[r2SCAN] GeMoO₄ (space group No. 88): volume of the unit cell = 301.2 Å³, number of formula units Z = 4
[r2SCAN] Zn₄K₂Cs₂SbP₃ (space group No. 8): cell volume = 675.3 Å³, number of formula units Z = 2
[GFN1-xTB (tight binding)] B₄NP₂As (space group No. 25): cell volume (Z = 1) = 85.65 Å³
[r2SCAN] La₃Cu₄Si₄ (lanthanum copper silicide) (space group No. 71): cell volume = 420.6 Å³, number of formula units Z = 2
[PBEsol] Mo-Cu compound MoCu (space group No. 123): volume of the conventional unit cell (Z = 1) = 26.68 Å³
[SevenNet-0 (machine-learned potential)] Zn4CuAg3 (space group R-3m): conventional cell volume (hexagonal axes) = 376.8 Å³, number of atoms in the cell = 24
[r2SCAN] Hf-Zr-Sn compound HfZrSn (space group No. 139): unit cell volume (Z = 4) = 270.7 Å³
[r2SCAN] MgH₄O₂I₂ (space group No. 12): cell volume V = 351.1 Å³, number of atoms in the cell = 18
[r2SCAN] Mn₆ZnGaN₂ (manganese zinc gallium nitride) (space group No. 225): unit-cell volume = 486.8 Å³, number of formula units Z = 4
[r2SCAN+rVV10] ReTl₂Br₄Cl₂ (space group No. 12): unit cell volume = 511.4 Å³, number of atoms in the cell = 18
[r2SCAN] SnMg₅S₄Te₂ (space group No. 156): unit-cell volume (12 atoms) = 332.9 Å³
[SevenNet-0 (machine-learned potential)] Ba3AlO (space group Pm-3m): unit cell volume (5 atoms) = 170.8 Å³
[AM05] Ta₂Ni₄Al₃Ge₃ (tantalum nickel aluminum germanide) (space group No. 139): cell volume V = 318.9 Å³, number of formula units Z = 2, volume per atom = 13.29 Å³
[r2SCAN] Ba2Rh3Cu (space group R-3m): unit cell volume (hexagonal axes, Z = 3) = 362.0 Å³
[HSE06] Ti₃Si (titanium silicide) (space group No. 223): conventional cell volume (8 atoms) = 123.5 Å³
[r2SCAN] Sm2Ag2ZnHgGa4 (space group C222): volume of the conventional unit cell (20 atoms) = 415.2 Å³